With AMSET without the carriers' screening of phonons (r2SCAN's bands fitted to HSE06's, with spin-orbit coupling), we obtain for tetragonal ordered MgTe0.75Se0.25 (space group P-4m2, No. 115) a POP share of the total electron scattering rate at 300 K (pure crystal) of 94 %, an AMSET n-type PF_best/PF_worst at 300 K and the optimal doping for the best axis of 1.0, a peak n-type thermoelectric power factor S²σ at 300 K along the most favorable axis, from AMSET of 2.2 μW/(cm K²), an n-type electrical conductivity from AMSET at a carrier density of 10¹⁹ cm⁻³ and T = 300 K of 136 S/cm and a μe (n = 10¹⁹ cm⁻³, 300 K, AMSET) of 85 cm²/(V s).
With r2SCAN, we obtain for monoclinic Ba6Ge2F (space group P2_1/c, No. 14) a formation energy per atom of -1.04 eV atom⁻¹.
With r2SCAN, we obtain for orthorhombic Ta2NbRu3 (space group Pmma, No. 51) a net magnetic moment μ of 0.00 μB/atom.
Calculations on trigonal In5AlN6 (space group P3m1, No. 156) with r2SCAN yield a formation energy per atom of -0.28 eV atom⁻¹.
Calculations on hexagonal HfMn2 (space group P6_3/mmc, No. 194) with r2SCAN yield a volume of 15.8 Å3/atom.
With r2SCAN+rVV10, we obtain for LaCuTeS (space group R-3m) a valence-band hole effective mass within the ab plane of 0.56 m_0 and a hole effective mass along the c axis of 12 m_0.
Calculations on triclinic CaVF6 (space group P-1, No. 2) with r2SCAN+U yield a formation energy per atom of -3.50 eV atom⁻¹.
Calculations on monoclinic Y2MgMnO6 (space group C2/m, No. 12) with r2SCAN+U yield a conduction-band effective mass 14° off the bc-plane normal of 5.3 m_0, an effective electron mass in the b direction of 5.9 m_0 and an effective mass of electrons at an angle of 14° to the crystallographic c axis of 6.6 m_0.
With PBEsol, we obtain for PdAuAgIn (space group I-4m2) (remark: without LO-TO splitting) a highest-frequency Γ mode without LO–TO splitting of 169 cm⁻¹.
With r2SCAN, we obtain for rhombohedral Ac2HfP2N6 (space group R-3m, No. 166) an energy offset between the first and second valence bands of 0.68 eV.
With HSE06, we obtain for Br hopping between interstitial positions in cubic carbon (C) (space group Fd-3m, No. 227) (diamond-cubic, q = -1) (remark: r2SCAN's barrier changed by +0.36 eV from the smaller supercell to the larger, so it may not be converged in the cell's size) a migration energy (Em) for three-dimensional transport of 5.75 eV.
Calculations on tetragonal MgCd2ZnSe4 (space group I-4, No. 82) with r2SCAN and r2SCAN+rVV10 (remark: signs depend on the cell's orientation) yield an electronic contribution to the Pockels coefficient r63 of 2.17 pm/V, an electronic contribution to the Pockels coefficient r41 of 2.20 pm/V, an electronic contribution to the Pockels coefficient r51 of 0.10 pm/V and an electronic contribution to the Pockels coefficient r13 of 0.10 pm/V.
Calculations on orthorhombic HfZrCuAuSn4 (space group Pmm2, No. 25) with vdW-DF3-opt2 (remark: doubtful: it includes the strain energy of another functional's geometry) yield a formation energy per atom of -0.31 eV atom⁻¹.
With MACE-MPA-0 (machine-learned potential), we obtain for Nb3WMo4 (space group P4/mmm) a lowest zone-center optical phonon frequency (negative if imaginary) of 61.26 cm⁻¹.
With r2SCAN, we obtain for tetragonal NaYCr2O8 (space group I-4m2, No. 119) a mean atoms-in-molecules (AIM) basin volume for Na of 7.7 Å^3, a mean atoms-in-molecules (AIM) basin volume for Y of 12.2 Å^3, a mean atoms-in-molecules (AIM) basin volume for Cr of 7.0 Å^3 and a mean atoms-in-molecules (AIM) basin volume for O of 15.5 Å^3.
With PBEsol, we obtain for trigonal TiAg (space group P-3m1, No. 164) (superlattice period 4 + 4) a phonon contribution to the basal-plane electrical resistivity at 300 K of 35.92 μΩ·cm, a 300 K lattice-scattering resistivity along c of 309.8 μΩ·cm, an EPC constant λ of 0.634 and a 300 K electron mean free path of 4.951 nm.
With r2SCAN, we obtain for triclinic Ag6AuSb (space group P-1, No. 2) a reflectance at 450 nm of 64 %, a reflectance at 550 nm of 66 %, a reflectance at 633 nm of 71 % and a reflectance at 650 nm of 72 %.
With r2SCAN+U, we obtain for VO2 (space group P-1) a Curie temperature TC of 107 K, a mean-field ordering temperature of 161 K, a Weiss temperature of 161 K, a magnon bandwidth of 149 meV, a spin stiffness D of 123 meV Å² and an exchange stiffness constant of 1.5 pJ/m. Experiment gives VO2 (rutile, P42/mnm) a Curie-Weiss temperature of -720 K (magnetic susceptibility).
Calculations on the point defect As_{Si} in moissanite-6H (silicon carbide) (Wyckoff site 2b, x = 1/3, y = 2/3, z = 0.83) with r2SCAN with HSE06 band edges (remark: further charges may be stable) yield a (+/0) CTL above the VBM of 2.83 eV and a (+/0) CTL below the CBM of 0.08 eV. Experiment gives SiC (4H, P63mc) a defect level below the conduction band of 127 meV (for As, donor, cubic site) and a defect level below the conduction band of 67 meV, or 0.067 eV (for As, donor, hexagonal site, Hall effect).
With r2SCAN + spin-orbit coupling, we obtain for tetragonal Cr3NiIr4 (space group I4/mmm, No. 139) a MAE per unit volume of -8.68 MJ/m³ and a MAE of -1.9 meV per magnetic atom.
With PBEsol, we obtain for hexagonal Mg4IrPtSi2 (space group P-6m2, No. 187) a formation energy per atom of -0.62 eV atom⁻¹.
Calculations on rhombohedral Rb2PbTe3O12 (space group R-3m, No. 166) with r2SCAN yield an in-plane (ab) electron effective mass of 0.36 m_0 and an effective electron mass in the c direction of 0.35 m_0.
With the study of a defect (r2SCAN, against HSE06's band edges), we obtain for the point defect Sb_{S} in hexagonal β-copper thiocyanate a formation energy of the defect with the Fermi level at mid-gap, under growth conditions that favour it of 1.87 eV.
With r2SCAN, we obtain for orthorhombic AgAu5In2 (space group Pbam, No. 55) a volume-normalised absorption cross-section of a small spherical particle in water over 400–700 nm of 23 μm²/μm³ and a volume-normalised absorption cross-section of a small spherical particle in water over 700–1350 nm of 2.4 μm²/μm³.